First-principles data

C8H6BrN3O2 (P-1) was studied in r2SCAN+rVV10, where its m_h at 12° to [001] equals 2.1 m₀, its hole effective mass at 13° from the normal to the bc plane equals 2.5 m₀ and its m_h* (3° from b*) equals 21 m₀.
Cs2TlYCl6 (P21/c) was studied in HSE06, where its computed band-gap energy equals 5.26 eV.